Simulation summary

* trigonal Y2AlF9 [P-3m1]: r²SCAN NLO coefficient d_powder 0.00 pm/V, largest second-harmonic generation d coefficient for all-parallel polarisations 0.00 pm/V
* trigonal La6MgSn2S14 [P3]: r²SCAN NLO coefficient d_powder 4.24 pm/V, largest second-harmonic generation d coefficient for all-parallel polarisations 4.93 pm/V, Miller coefficient 0.026 pm/V
* hexagonal lanthanum fluoride [P63cm]: r²SCAN NLO coefficient d_powder 0.05 pm/V, largest second-harmonic generation d coefficient for all-parallel polarisations 0.05 pm/V, Miller coefficient 0.009 pm/V
* β-bismuth(III) oxide: r²SCAN NLO coefficient d_powder 2.97 pm/V, largest second-harmonic generation d coefficient for all-parallel polarisations 4.06 pm/V, Miller coefficient 0.028 pm/V
* triclinic ZnAl2Te3Se [P1]: r²SCAN NLO coefficient d_powder 28.3 pm/V, largest second-harmonic generation d coefficient for all-parallel polarisations 44.0 pm/V, Miller coefficient 0.131 pm/V
* triclinic TeSe [P1]: r²SCAN NLO coefficient d_powder 291 pm/V, largest second-harmonic generation d coefficient for all-parallel polarisations 478 pm/V, Miller coefficient 0.055 pm/V
* MgGaAlSe4 [I-4]: r²SCAN NLO coefficient d_powder 14.2 pm/V, largest second-harmonic generation d coefficient for all-parallel polarisations 19.4 pm/V, Miller coefficient 0.166 pm/V
* trigonal SrTiTeO6 [P312]: r²SCAN NLO coefficient d_powder 2.50 pm/V, largest second-harmonic generation d coefficient for all-parallel polarisations 3.62 pm/V, Miller coefficient 0.121 pm/V
* rhombohedral Nb3Sb(PO4)6 [R3]: r²SCAN NLO coefficient d_powder 4.06 pm/V, largest second-harmonic generation d coefficient for all-parallel polarisations 5.87 pm/V, Miller coefficient 0.250 pm/V
* orthorhombic barium aluminate [Ama2]: r²SCAN NLO coefficient d_powder 0.66 pm/V, largest second-harmonic generation d coefficient for all-parallel polarisations 1.05 pm/V, Miller coefficient 0.101 pm/V
* hexagonal BaZrGe3O9 [P-6c2]: r²SCAN NLO coefficient d_powder 0.02 pm/V, largest second-harmonic generation d coefficient for all-parallel polarisations 0.03 pm/V, Miller coefficient 0.002 pm/V
* rhombohedral boron nitride: r²SCAN NLO coefficient d_powder 10.0 pm/V, largest second-harmonic generation d coefficient for all-parallel polarisations 14.4 pm/V, Miller coefficient 0.415 pm/V